Computed values

Crystal & Symmetry & Theory & Result & expt. \\
\hline
calcium lanthanum silicide Ca$_3$La$_2$Si$_{10}$ & R$\bar{3}$m, no. 166 & DFT (r2SCAN) & net moment 0.00 μB per atom & - \\
γ-CuI & F$\bar{4}$3m, no. 216 & DFT (PBEsol) & hole mass (harmonic mean over directions) 0.364 m_e; shear modulus (Hill average) 16.64 GPa; Young's modulus (Hill average) 45.07 GPa; elastic constant C11 64.23 GPa; elastic constant C12 44.98 GPa & hole mass 1.4 m_e (from emission band temperature shift, exciton-electron collision emission), C11 45.1 GPa (sphalerite), C12 30.7 GPa (sphalerite) \\
LiMnH$_2$F$_6$ & P1, no. 1 & r2SCAN+rVV10 & volume 10.2 Å³ per atom & - \\
HfSiSe & P4/nmm, no. 129 & r2SCAN+rVV10 & density 8.74 g/cm³; energy above competing phases -62 meV/atom; cohesive energy 5.86 eV/atom; states at Fermi level 0.08 per eV per atom & density 8.65 g/cm³ (tetragonal, X-ray density) \\